Calculated properties

At the r²SCAN level, monoclinic Ti2V3C4 (#12) shows a titanium electric field gradient (V_zz) of -3.93 ×10²¹ V/m², a η_Q(Ti) of 0.54, an absolute value of eQV_zz/h at the titanium nucleus of 23.5 MHz and a highest pure quadrupole resonance frequency of titanium of 4.87 MHz.
At the r²SCAN level, tetragonal Ba2Mg4InGe3 (#115) shows a barium electric field gradient (V_zz) of 4.66 ×10²¹ V/m², a η_Q(Ba) of 0.62, an absolute value of eQV_zz/h at the barium nucleus of 26.6 MHz, a highest pure quadrupole resonance frequency of barium of 14.1 MHz, an indium electric field gradient (V_zz) of -22.7 ×10²¹ V/m² and a η_Q(In) of 0.00.
At the r²SCAN level, hexagonal Ti6AgSb2 (#189) shows a silver electric field gradient (V_zz) of 6.99 ×10²¹ V/m², a η_Q(Ag) of 0.00, an antimony electric field gradient (V_zz) of 7.27 ×10²¹ V/m², a η_Q(Sb) of 0.00, an absolute value of eQV_zz/h at the antimony nucleus of 95.5 MHz and a highest pure quadrupole resonance frequency of antimony of 28.7 MHz.
At the r²SCAN+rVV10 level, hexagonal KAs4O6Br (#191) shows a bromine electric field gradient (V_zz) of 1.61 ×10²¹ V/m², a η_Q(Br) of 0.00, an absolute value of eQV_zz/h at the bromine nucleus of 12.0 MHz and a highest pure quadrupole resonance frequency of bromine of 6.01 MHz.